DFT results

[PET-MAD-S 1.6 (machine-learned potential)] HfCu3S4 (P-43m): unit cell volume (Z = 1) = 169.4 Å³
[r²SCAN] V12Cr2SiGe (Fm-3, #202): unit cell volume (64 atoms) = 827.1 Å³
[r²SCAN] Li3GeSb3Te7 (R3, #146): unit cell volume (hexagonal axes, 42 atoms) = 1220 Å³
[r²SCAN] C3Si7 (Cm, #8): unit cell volume (Z = 2) = 271.7 Å³